DFT results

When cubic ZnS is calculated with PBEsol+D3(BJ), the unit cell volume (8 atoms) is 148.8 Å³ and the volume per atom is 18.60 Å³.
When tetragonal Fe2CoAl [P4/mmm] is calculated with PBEsol, the unit cell volume (Z = 1) is 45.31 Å³ and the volume per atom is 11.33 Å³.
We ran r2SCAN on Fe4Sn3Ge [P4/mmm] and found that its unit cell volume is 112.3 Å³ and its number of formula units Z is 1.
When tetragonal Ag2MnSbS4 [I-42m] is calculated with PBEsol, the unit cell volume is 362.9 Å³ and the number of formula units Z is 2.